The hydrogen interstitial (H_{i}) in KHfS2F (P2_1/m) (in the growth limit that most favours this defect) was studied in r2SCAN with HSE06 band edges, where its formation energy with Fermi level at valence band top (charge +1) equals -0.51 eV and its formation energy with Fermi level at valence band top (charge -1) equals 4.34 eV.